Simulation summary

ordered Hf0.5Zr0.5O2 (space group P21, No. 4), Zn replacing Zr, optimal growth conditions for forming the defect; r2SCAN with HSE06 band edges (remark: further charges may be stable); formation energy (charge 0, Fermi level at VBM): 3.48 eV; formation energy (charge -2, Fermi level at VBM): 5.98 eV
zinc-blende GaAs, Pt replacing Ga, optimal growth conditions for forming the defect; r2SCAN with HSE06 band edges (remark: further charges may be stable); formation energy (charge 0, Fermi level at VBM): 2.27 eV; formation energy (charge -1, Fermi level at VBM): 3.00 eV; formation energy (charge -2, Fermi level at VBM): 4.18 eV; formation energy (charge -3, Fermi level at VBM): 6.02 eV